{"formula": "Cs3Hg2Cl7", "sg": "I4/mmm", "xc": "r2SCAN+rVV10", "formation energy [eV/atom]": -1.65}
{"formula": "triclinic WMoO6", "sg": "P1, no. 1", "xc": "r2SCAN+rVV10", "formation energy [eV/atom]": -2.20}
{"formula": "trigonal LiTlTeCl6", "sg": "P312, no. 149", "xc": "r2SCAN+rVV10", "formation energy [eV/atom]": -1.17}
{"formula": "hexagonal Ca3Au3SnAs2", "sg": "P-62m, no. 189", "xc": "r²SCAN", "formation energy [eV/atom]": -0.89}
{"formula": "orthorhombic Cu2Hg4S5", "sg": "Amm2, no. 38", "xc": "r²SCAN", "formation energy [eV/atom]": -0.19}
{"formula": "cubic Y2PdCd", "sg": "Fm-3m, no. 225", "xc": "PBEsol", "formation energy [eV/atom]": -0.57}
{"formula": "tetragonal TaOCl3", "sg": "P42/mnm, no. 136", "xc": "r²SCAN", "formation energy [eV/atom]": -2.04, "experiment": "TaOCl3 (phase not stated): formation enthalpy = -213.3 kcal/mol (298 K)"}
{"formula": "VS2", "sg": "I-42d", "xc": "TPSS", "remark": "doubtful: it includes the strain energy of another functional's geometry", "formation energy [eV/atom]": -0.56}